Simulation summary

- BiNiHf (Pmma, no. 51): r2SCAN+rVV10 monolayer thickness t (top to bottom atomic plane) 6.79 Å, basal spacing of the crystal 10.08 Å, shortest interlayer contact 3.83 Å